DFT (r2SCAN) predicts that Mo3RhB3 (Cmcm) has a smallest boron–boron separation d_min of 1.83 angstrom, a shortest Rh–B bond length of 2.17 angstrom and a shortest Mo–B bond length of 2.29 angstrom.

r2SCAN+rVV10 predicts that BaUHfS6 (P-31c, no. 163) has a shortest Hf–S bond length of 2.53 angstrom, a shortest U–S bond length of 2.55 angstrom and a shortest Ba–S bond length of 3.14 angstrom.

DFT (r2SCAN) gives Ti4ZnAl11 (P4mm) a shortest Ti–Al bond length of 2.72 angstrom, a smallest aluminum–aluminum separation d_min of 2.75 angstrom and a shortest Ti–Zn bond length of 2.75 angstrom.

DFT (r2SCAN) gives Ba3Y4O9 (R32, no. 155) a shortest Y–O bond length of 2.21 angstrom and a shortest Ba–O bond length of 2.66 angstrom.

DFT (r2SCAN) predicts that Ag2AuBi (Cmcm) has a shortest Ag–Au bond length of 2.83 angstrom and a shortest Au–Bi bond length of 2.94 angstrom.

DFT (r2SCAN) predicts that Rb2LiHg3F12 (C2) has a shortest Li–F bond length of 1.88 angstrom, a shortest Hg–F bond length of 2.01 angstrom and a shortest Rb–F bond length of 2.83 angstrom.

DFT (r2SCAN) gives ZrPd6Au5 (Cmmm, no. 65) a shortest Pd–Au bond length of 2.79 angstrom and a shortest Zr–Pd bond length of 2.79 angstrom.

DFT (r2SCAN) predicts that Pd9Bi2Sb (P4/mmm, no. 123) has a smallest palladium–palladium separation d_min of 2.82 angstrom, a shortest Pd–Sb bond length of 2.82 angstrom and a shortest Pd–Bi bond length of 2.89 angstrom.

r2SCAN+rVV10 gives Cs4SnGeS6 (Cm, no. 8) a shortest Ge–S bond length of 2.16 angstrom, a shortest Sn–S bond length of 2.34 angstrom and a shortest Cs–S bond length of 3.38 angstrom.

r2SCAN+rVV10 gives Sr5Sb3O (I4/mcm, no. 140) a shortest Sr–O bond length of 2.36 angstrom and a shortest Sr–Sb bond length of 3.34 angstrom.

DFT (r2SCAN) predicts that Fe2RuGa (P4/mmm, no. 123) has a smallest iron–iron separation d_min of 2.58 angstrom and a shortest Ru–Ga bond length of 2.58 angstrom.

DFT (r2SCAN) predicts that NbMoPt4 (Pmmm, no. 47) has a smallest platinum–platinum separation d_min of 2.71 angstrom, a shortest Mo–Pt bond length of 2.78 angstrom and a smallest niobium–niobium separation d_min of 2.78 angstrom.